Computed values

## ZrNbIr₁₀ (C2/m)
DFT-HSE06 results
conventional cell volume: 352.2 Å³
number of atoms in the cell: 24